Calculated properties

According to MPB, on r2SCAN+rVV10 with the gap of HSE06, MgCd$_{2}$Se$_{3}$ in Imm2, no. 44 has a smallest centre-to-centre separation of a waveguide pair at λ = 633 nm of 731 nm.